DFT results

Compound	Space group	System	Method	Seebeck coefficient at 300 K (doping 1e+18 per cm³) [μV/K]	Seebeck coefficient at 300 K (doping 1e+19 per cm³) [μV/K]	Seebeck coefficient at 300 K (doping 1e+20 per cm³) [μV/K]
AgAlSe2	P-4m2	electrons	r2SCAN + SOC	-266	-102	-27